Within SevenNet-l3i5 (machine-learned potential), VPbO2H [P4/mmm] (remark: doubtful: it relaxed to a cell whose proportions differ from the given one's by over 8%) is found to have a unit cell volume (Z = 1) of 62.34 Å³.
Within r2SCAN+D3(BJ)-ATM, SnMg4GeO8 [F-43m] is found to have a volume of the unit cell (56 atoms) of 593.2 Å³ and a volume per atom of 10.59 Å³.
Within r2SCAN meta-GGA, Sr2ZnMoO6 [P21/c] is found to have a conventional cell volume of 248.4 Å³ and a number of formula units Z of 2.
Within r2SCAN meta-GGA, Nb2Zr2C3 [C2/m] is found to have a conventional cell volume (Z = 2) of 193.2 Å³.
TiReSi [P-62m] was studied in r2SCAN meta-GGA, where its volume of the unit cell equals 128.4 Å³ and its number of atoms in the cell equals 9.
Within PET-OMat-S (machine-learned potential), Cr3MoO8 [Pm] is found to have a volume of the conventional unit cell (12 atoms) of 139.3 Å³.
BiTlCs2F6 [P-3m1] was studied in r2SCAN meta-GGA, where its volume of the unit cell (Z = 1) equals 272.3 Å³.
Within DFT (PBEsol), Ni2YB2C [I4/mmm] is found to have a unit cell volume (12 atoms) of 126.8 Å³.
InGe [Fd-3m] was studied in TPSS, where its unit cell volume equals 351.7 Å³, its number of formula units Z equals 8 and its volume per atom equals 21.98 Å³.
Al3ScN4 [Amm2] was studied in r2SCAN meta-GGA, where its unit cell volume (16 atoms) equals 182.2 Å³.
Within r2SCAN meta-GGA, Be3N2 [R-3m] is found to have a unit cell volume (hexagonal axes) of 118.3 Å³ and a number of atoms in the cell of 15.
Ga2U [P6/mmm] was studied in PET-OMat-S (machine-learned potential) (remark: doubtful: the cell's symmetry or starting geometry may have kept it from a lower structure), where its volume of the unit cell (Z = 1) equals 56.91 Å³.
Within DFT (PBEsol), PtPd4Sr [Cmmm] is found to have a unit cell volume (12 atoms) of 217.6 Å³.
Within DFT (PBEsol), AgRu [P4/mmm] is found to have a cell volume V (Z = 1) of 29.88 Å³.
Within r2SCAN meta-GGA, Ir2Si [Fm-3m] is found to have a unit cell volume (12 atoms) of 176.5 Å³.
Pb3Zn2Pt6Sb [Pm] was studied in SevenNet-l3i5 (machine-learned potential) (remark: doubtful: it relaxed to a cell whose proportions differ from the given one's by over 8%), where its volume of the conventional unit cell equals 246.5 Å³ and its number of atoms in the cell equals 12.
Within DFT-LDA, CuAl4InO8 [R3m] is found to have a unit cell volume (hexagonal axes, Z = 3) of 408.6 Å³.
Within MEAM (force field), Fe4Mn [I4/mmm] (remark: doubtful: it relaxed to a cell whose proportions differ from the given one's by over 8%) is found to have a volume of the conventional unit cell (10 atoms) of 119.0 Å³.
LiGaSi2N4 [Pc] was studied in r2SCAN+rVV10, where its cell volume V (Z = 2) equals 157.8 Å³.
FrInTe2 [P63/mmc] was studied in r2SCAN meta-GGA, where its unit cell volume equals 310.5 Å³ and its number of atoms in the cell equals 8.
Within r2SCAN meta-GGA, AgGeP2 [I-42d] is found to have a unit cell volume (Z = 4) of 337.8 Å³.
Within DFT (PBEsol), SnAg7 [Fmmm] is found to have a unit cell volume (Z = 4) of 555.4 Å³.
Within DFT (PBEsol), Ca4Zn2As2BiSb [Cm] is found to have a unit cell volume (Z = 2) of 512.7 Å³.
Within r2SCAN meta-GGA, cubic AlAs is found to have a conventional cell volume (8 atoms) of 183.1 Å³.
Within DFT (PBEsol), Mn3CrHf2 [R-3m] is found to have a cell volume V (hexagonal axes) of 248.4 Å³ and a number of formula units Z of 3.
GaB3N2P2 [Amm2] was studied in DFT (PBEsol), where its cell volume equals 165.3 Å³ and its number of atoms in the cell equals 16.
Nb2Hf3N5 [R-3m] was studied in r2SCAN meta-GGA, where its unit cell volume (hexagonal axes) equals 335.5 Å³, its number of formula units Z equals 3 and its volume per atom equals 11.18 Å³.
CdIr3N [Pm-3m] was studied in PET-OMat-S (machine-learned potential), where its cell volume V equals 71.50 Å³ and its number of atoms in the cell equals 5.
NbSi2C3 [I-4m2] was studied in PET-OMAD-S (machine-learned potential), where its unit cell volume (Z = 2) equals 138.8 Å³ and its volume per atom equals 11.57 Å³.
Pt2PdCo [P4/mmm] was studied in r2SCAN meta-GGA, where its unit cell volume equals 57.60 Å³ and its number of atoms in the cell equals 4.
Within DFT (PBEsol), Bi4Ti [P4/mcc] is found to have a unit cell volume (Z = 2) of 281.4 Å³.
Within r2SCAN meta-GGA, GaAuSc [P-6m2] is found to have a volume of the unit cell (Z = 2) of 110.2 Å³.